Computed values

ZrTiPt6 (space group P4/mmm) was studied in r2SCAN, where its optical reflectivity R at 450 nm equals 60 %, its optical reflectivity R at 550 nm equals 62 %, its optical reflectivity R at 633 nm equals 59 % and its optical reflectivity R at 650 nm equals 59 %.
Within r2SCAN, BaP8 (space group P-1) (at 600 K) is found to have a median mean free path of heat-carrying phonons of 33 nm, a κ-weighted median phonon speed of 2.6 km s⁻¹ and a median lifetime of heat-carrying phonons of 11 ps.
As3Mg2PSi2 (space group C2, no. 5) was studied in r2SCAN, where its effective mass of holes at 9° to the bc-plane normal equals 0.30 m0, its hole effective mass along [010] equals 0.59 m0 and its hole effective mass at 9° from the c axis equals 0.60 m0.
the (123) Al8Ir2V surface (space group Immm, no. 71) (Al8Ir2V-terminated, with Al8Ir2V beneath) was studied in r2SCAN, where its tensile surface stress τ averaged over in-plane directions equals 2.6 N/m.